[HSE06] Ni3Rh (Pm-3m): magnetic moment = 4.15 μB per formula unit
[r2SCAN+rVV10] Sc2TeSe2 (Fddd): magnetic moment = 0.00 μB/formula unit
[r²SCAN] Lu2Ca2Si2O9 (P2_1/c): net moment = 0.00 μB/formula unit
[HSE06] Ta3Ra2RbO10 (Amm2): total magnetization per formula unit = 0.00 μ_B
[r2SCAN+U] V3ZnO6 (Pc): magnetic moment = 5.0 μB/formula unit
[r²SCAN] La2Ba2O5 (Pnma): magnetic moment per formula unit = 0.00 μB
[r²SCAN] Rh2Ni (Immm): total magnetization = 1.69 μB per formula unit
[PBEsol+SOC] PdCuFe2Te8 (C2/m) (remark: another spin order may be lower): total spin moment = 1.02 μB/formula unit